Simulation summary

Sb₄SiTe₇(0001) slab [P-3m1], terminated by Te over Sb, Te and Si, from the bulk band edges by HSE06 => surface ionization energy 4.54 eV